With derived from the RPA on the volume (on r2SCAN's orbitals), we obtain for Th₂AlSi₂ (Immm, no. 71) a thorium density in the compound from the random-phase approximation of 6.88 g/cc.